{"formula": "monoclinic copper(II) diselenite (CuSe₂O₅)", "sg": "C2/c", "xc": "r²SCAN+rVV10 and HSE06", "frequency ω of the strongest infrared-active mode [cm-1]": 745, "I_IR of the strongest band [km/mol]": 1810, "summed IR intensity ΣI_IR [km/mol]": 4045, "highest polar LO phonon frequency [cm-1]": 892}
{"formula": "Sr2TbRuO6", "sg": "P21/c", "xc": "r²SCAN and HSE06", "frequency ω of the strongest infrared-active mode [cm-1]": 515, "I_IR of the strongest band [km/mol]": 2136, "summed IR intensity ΣI_IR [km/mol]": 12530, "highest polar LO phonon frequency [cm-1]": 727}
{"formula": "B8 magnesium telluride", "xc": "r²SCAN+rVV10 and r²SCAN", "frequency ω of the strongest infrared-active mode [cm-1]": 182, "I_IR of the strongest band [km/mol]": 609, "summed IR intensity ΣI_IR [km/mol]": 928, "highest polar LO phonon frequency [cm-1]": 269, "experiment": "MgTe (phase not stated): zone-centre LO phonon = 292 cm⁻¹ (300 K, Raman spectroscopy)"}
{"formula": "monoclinic aluminum orthovanadate (AlVO₄)", "sg": "C2/m", "xc": "DFT-r2SCAN", "frequency ω of the strongest infrared-active mode [cm-1]": 543, "I_IR of the strongest band [km/mol]": 2184, "summed IR intensity ΣI_IR [km/mol]": 8224, "highest polar LO phonon frequency [cm-1]": 1077}